Simulation summary

LaCr₃(BO₃)₄ (lanthanum chromium borate) in R32 by r²SCAN+U -> net magnetic moment 9.0 μB per formula unit
Zr₂LiS₃ in P6₃22 by DFT-r2SCAN -> net magnetic moment 0.00 μB per formula unit
AlGaAc₂O₆ in Fm3̄m by DFT-PBEsol -> net magnetic moment 0.00 μB per formula unit
TiLi₂N₂ in P3̄m1 by DFT-r2SCAN -> net magnetic moment 0.00 μB per formula unit
GaAlFe₄B₄ in C2/m by WC (remark: another spin order may be lower) -> net magnetic moment 5.24 μB per formula unit
Cu₄FeSe₂S₂ in Fmm2 by rMS-RPBEl (remark: another spin order may be lower) -> net magnetic moment 4.00 μB per formula unit
Ag2CoSiO4 in I-42m by r²SCAN+rVV10 (remark: another spin order may be lower) -> net magnetic moment 3.02 μB per formula unit
Cs3ScF6 in Fm-3m by DFT-PBE -> net magnetic moment 0.00 μB per formula unit
AlMgSb in Cmcm by r²SCAN+rVV10 -> net magnetic moment 0.00 μB per formula unit
ZnCa₂As₂ in Pm by r²SCAN+rVV10 -> net magnetic moment 0.00 μB per formula unit
RuTiBaO₆ in P312 by DFT-HSE06 (remark: other calculations of this phase find no net moment) -> net magnetic moment 2.00 μB per formula unit
FeNaK₂Br₆ in Fm3̄m by PBEsol+SOC (remark: not the ground state) -> net magnetic moment 4.99 μB per formula unit
Ag₂BaGeSe₄ in I222 by r²SCAN+rVV10 -> net magnetic moment 0.00 μB per formula unit
AlIr₅Hf₂B₂ in P4/mbm by DFT-PBE -> net magnetic moment 0.00 μB per formula unit
MoV₂S₅Te in P3m1 by N12 (remark: another spin order may be lower) -> net magnetic moment 1.45 μB per formula unit
CoFe₂V in P4/mmm by DFT-r2SCAN -> net magnetic moment 5.1 μB per formula unit
FeHg₂LiTe₄ in I4̄2m by r²SCAN+rVV10 -> net magnetic moment 0.00 μB per formula unit
AsTeF in P2 by r²SCAN+rVV10 -> net magnetic moment 0.00 μB per formula unit
FeTb₂C₄ in Ibam by DFT-r2SCAN (remark: 4f moments left out) -> net magnetic moment 0.00 μB per formula unit
AlGaIn₂O₆ in P6̄m2 by DFT-r2SCAN -> net magnetic moment 0.00 μB per formula unit
MnAsSeS3 in P-1 by DFT (LDA) (remark: another spin order may be lower) -> net magnetic moment 2.05 μB per formula unit
RbK3Li12Si4O16 in I4/m by DFT-PBEsol -> net magnetic moment 0.00 μB per formula unit
MnRuP in P-62m by DFT-HSE06 (remark: not the ground state) -> net magnetic moment 4.14 μB per formula unit
K2SrCaBi2 in P-4m2 by DFT-PBE -> net magnetic moment 0.00 μB per formula unit